Ba2GaTe4 (space group P21/m)
functional: DFT (PBEsol)
unit cell volume: 495.9 Å³
number of atoms in the cell: 14

ZnSiN2 (space group R3m)
functional: DFT (r2SCAN)
cell volume (hexagonal axes): 125.7 Å³
number of formula units Z: 3
volume per atom: 10.48 Å³

CsRbH2I4 (space group I422)
functional: vdW-DF-cx
cell volume V: 618.1 Å³
number of atoms in the cell: 16

V3Cr3Ge2 (space group R32)
functional: DFT (PBEsol)
cell volume (hexagonal axes): 293.3 Å³
number of atoms in the cell: 24

HoCuZn2O4 (space group P-3m1)
functional: hybrid DFT (HSE06)
cell volume (Z = 1): 107.4 Å³

PdSnF8 (space group Imm2)
functional: r2SCAN+rVV10
unit cell volume (20 atoms): 250.2 Å³

TiCo4Ir (space group F-43m)
functional: DFT (PBEsol)
conventional cell volume (24 atoms): 282.1 Å³
volume per atom: 11.75 Å³

Cu3Be2O5 (space group Pmmm)
functional: r2SCAN+U
unit cell volume (20 atoms): 182.2 Å³

KWF6 (space group Immm)
functional: r2SCAN+U
unit cell volume: 374.6 Å³
number of atoms in the cell: 16

Zn2SSe (space group P3m1)
functional: Stillinger-Weber (force field)
unit cell volume: 85.72 Å³
number of formula units Z: 1
volume per atom: 21.43 Å³

Ba3RuOH6 (space group P4/mbm)
functional: DFT (r2SCAN)
cell volume: 317.2 Å³
number of atoms in the cell: 22

MgY6Ru5 (space group Immm)
functional: MACE-MPA-0 (machine-learned potential)
cell volume (Z = 2): 497.4 Å³
volume per atom: 20.72 Å³

Nb2Ni (space group C2/m)
functional: MACE-MPA-0 (machine-learned potential)
cell volume V: 94.41 Å³
number of formula units Z: 2

coloradoite (HgTe)
functional: DFT (PBEsol)
volume of the conventional unit cell (Z = 4): 276.7 Å³

MgCo4O8 (space group C2/m)
functional: r2SCAN+U
cell volume (Z = 2): 262.3 Å³
volume per atom: 10.09 Å³

Ba4AuSi3 (space group Pmm2)
functional: DFT (r2SCAN)
conventional cell volume: 260.9 Å³
number of formula units Z: 1

In4Se3S (space group P3m1)
functional: PBE+D3
unit cell volume: 230.6 Å³
number of atoms in the cell: 8

Cu2ZrTe2Se (space group C2/m)
functional: DFT (r2SCAN)
conventional cell volume (24 atoms): 581.3 Å³
volume per atom: 24.22 Å³

NbCrW2Os12 (space group P3m1)
functional: SG4
unit cell volume: 226.8 Å³
number of formula units Z: 1

half-Heusler LiMgSb (space group F-43m)
functional: DFT (r2SCAN)
unit cell volume: 291.8 Å³
number of atoms in the cell: 12

RaAg2SnS4 (space group I222)
functional: DFT (r2SCAN)
volume of the unit cell (Z = 2): 423.0 Å³

BeGePAs (space group Cc)
functional: HSEsol+SOC
unit cell volume (16 atoms): 290.3 Å³
volume per atom: 18.14 Å³

Cu2SiSe4 (space group I-4)
functional: DFT (r2SCAN)
unit cell volume (Z = 2): 304.8 Å³
volume per atom: 21.77 Å³

ordered Hf2Al0.75Ga0.25 (space group P422)
functional: SevenNet-l3i5 (machine-learned potential)
conventional cell volume: 242.8 Å³
number of atoms in the cell: 12

Na3Cl2Br (space group I4/mmm)
functional: SevenNet-0 (machine-learned potential)
volume of the unit cell (12 atoms): 294.8 Å³
volume per atom: 24.57 Å³

SrP (space group P-62m)
functional: DFT (PBE)
cell volume V (Z = 6): 342.8 Å³

Ti2AuAl (space group P4/mmm)
functional: DFT (r2SCAN)
unit-cell volume: 66.24 Å³
number of atoms in the cell: 4

Pt6PbSb (space group P4/mmm)
functional: RPBE
conventional cell volume (8 atoms): 142.2 Å³

CaMgVI6 (space group P312)
functional: r2SCAN+D3(BJ)
volume of the unit cell: 322.2 Å³
number of atoms in the cell: 9
volume per atom: 35.81 Å³

TiNbSi2 (space group Fm-3m)
functional: MACE-MPA-0 (machine-learned potential)
unit cell volume (16 atoms): 258.0 Å³

zinc-blende BP
functional: PET-OMat-S (machine-learned potential)
conventional cell volume (8 atoms): 93.93 Å³

Ba3Ge4 (space group C2/m)
functional: DFT (r2SCAN)
unit cell volume (14 atoms): 431.1 Å³